Calculated properties

Calculations on SrRuN3 (P2/m) with r2SCAN yield a phonon contribution to the entropy (T = 50 K) of 10.0 J/(mol K), a phonon contribution to the entropy (T = 100 K) of 33.5 J/(mol K), a phonon contribution to the entropy (T = 200 K) of 78.0 J/(mol K), a phonon contribution to the entropy (T = 298 K) of 113.0 J/(mol K), a phonon contribution to the entropy (T = 600 K) of 186.0 J/(mol K) and a phonon contribution to the entropy (T = 1000 K) of 245.5 J/(mol K).

With r²SCAN+rVV10, we obtain for Y4SnAsSe2 (P2/m) a ΔE_hull of 24 meV per atom, a cohesive energy of 5.40 eV atom⁻¹, a density of states at the Fermi level of 0.24 per eV per atom, a bare electronic specific heat coefficient γ of 4.56 mJ/(mol K²), a theoretical density of 5.74 g cm⁻³ and a ΔH_f (incl. SOC) of -1.734 eV atom⁻¹.